MgF2(101)/CoF2(101) junction by r2SCAN+rVV10 with HSE06 band edges => VBO (MgF2 − CoF2) -3.06 eV, CBO (MgF2 − CoF2) 1.60 eV
DyCl3(021)/Ta3N5(001) junction, coincidence cell 2 by r2SCAN+rVV10 with HSE06 band edges (remark: 4f levels left out) => VBO (DyCl3 − Ta3N5) -2.41 eV, CBO (DyCl3 − Ta3N5) 0.144 eV
cubic CdSe(110)/ZnSnSb2(110) junction by r2SCAN+rVV10 with HSE06 band edges (remark: not checked against measurements) => VBO (CdSe − ZnSnSb2) -1.36 eV, CBO (CdSe − ZnSnSb2) -0.33 eV
LaN(100)/BeO(10-10) junction by r2SCAN+rVV10 with HSE06 band edges => VBO (LaN − BeO) 3.77 eV, CBO (LaN − BeO) -5.18 eV
ZnCl2(110)/MgAl2C2(0001) junction by r2SCAN+rVV10 with HSE06 band edges => VBO (ZnCl2 − MgAl2C2) -3.40 eV, CBO (ZnCl2 − MgAl2C2) -0.35 eV
AgAlO2(10-10)/Ba2ZnAs2(110) junction by r2SCAN+rVV10 with HSE06 band edges => VBO (AgAlO2 − Ba2ZnAs2) -2.80 eV, CBO (AgAlO2 − Ba2ZnAs2) -1.04 eV
AlInAs2(112) [zincblende (110)]/Ca3WO6(10-1) junction by r2SCAN+rVV10 with HSE06 band edges => VBO (AlInAs2 − Ca3WO6) 3.17 eV, CBO (AlInAs2 − Ca3WO6) -0.0554 eV
LiF(100)/tetragonal HfO2(001) junction by r2SCAN+rVV10 with HSE06 band edges => VBO (LiF − HfO2) -2.08 eV, CBO (LiF − HfO2) 3.47 eV